We ran r²SCAN on Cd3Hg2S4Te (Imm2) and found that its volume of the unit cell is 547.8 Å³, its number of formula units Z is 2 and its volume per atom is 27.39 Å³. We ran PET-OMat-S (machine-learned potential) on cubic palladium diselenide and found that its unit cell volume (Z = 4) is 247.8 Å³ and its volume per atom is 20.65 Å³. We ran GGA-PBEsol on trigonal Ag5LiI6 (P31m, No. 157) and found that its conventional cell volume (12 atoms) is 398.6 Å³. When UCuAs2 (P4/nmm) is calculated with MACE-MPA-0 (machine-learned potential), the unit cell volume (Z = 2) is 149.7 Å³. When Si2GeO6 (C2) is calculated with GGA-PBE, the unit cell volume (18 atoms) is 245.7 Å³. We ran DFT-LDA on trigonal Nb2Ta3HfC3 (P3m1, No. 156) and found that its unit cell volume (Z = 1) is 123.2 Å³. We ran r²SCAN+D3(BJ) on wurtzite zinc selenide and found that its unit-cell volume (Z = 2) is 89.53 Å³ and its volume per atom is 22.38 Å³. When cubic AlPdRhZr (F-43m, No. 216) is calculated with r²SCAN, the unit cell volume (16 atoms) is 257.6 Å³.